DFT results

Ta$_{2}$RhAu (Pmmm) | r2SCAN | E above hull 60 meV atom⁻¹ | cohesive energy E$_{c}$ 6.48 eV/atom | electronic DOS g(E$_{F}$) 0.63 per eV per atom | band-structure Sommerfeld coefficient γ$_{band}$ 5.88 mJ/(mol K²) | crystallographic density D$_{x}$ 16.81 g/cm3 | formation energy per atom including spin-orbit coupling -0.310 eV/atom
RhPtZnIn (F-43m) | r2SCAN | E above hull 66 meV atom⁻¹ | cohesive energy E$_{c}$ 4.26 eV/atom | electronic DOS g(E$_{F}$) 0.57 per eV per atom | band-structure Sommerfeld coefficient γ$_{band}$ 5.36 mJ/(mol K²) | crystallographic density D$_{x}$ 12.88 g/cm3 | formation energy per atom including spin-orbit coupling -0.491 eV/atom
Na2MnV2S6 (C2/m) | r2SCAN | E above hull 4 meV atom⁻¹ | cohesive energy E$_{c}$ 4.14 eV/atom | electronic DOS g(E$_{F}$) 0.23 per eV per atom | band-structure Sommerfeld coefficient γ$_{band}$ 6.1 mJ/(mol K²) | crystallographic density D$_{x}$ 3.10 g/cm3
cesium vanadium trichloride (CsVCl$_{3}$) (P6$_{3}$/mmc) | r2SCAN+U+rVV10 | phonon entropy at 50 K 29.5 J/(mol K) | phonon entropy at 100 K 73.0 J/(mol K) | phonon entropy at 200 K 140.5 J/(mol K) | phonon entropy at 298 K 186.0 J/(mol K) | phonon entropy at 600 K 270.5 J/(mol K) | phonon entropy at 1000 K 333.5 J/(mol K)